DFT results

r²SCAN run on Gd1 Ni2 O4 (space group Fd-3m) finished: Curie temperature = 206 K, T_MFA = 254 K, paramagnetic Curie temperature θ_p = 66 K, energy width of the spin-wave spectrum = 134 meV